First-principles data

wurtzite ZnO (P63mc), Ag on Zn's site next to F on O's site | HSE06 | donor level (+/0) above E_v 0.75 eV | donor level (+/0) below E_c 1.78 eV
BaGeOF₄ (#57), F monovacancy (V_F), site multiplicity 8, Wyckoff letter e, coordinates 0.32 0.58 0.52 | r²SCAN with HSE06 band edges (remark: further charges may be stable) | transition level (+/-) above E_v 4.12 eV | transition level (+/-) below E_c 2.16 eV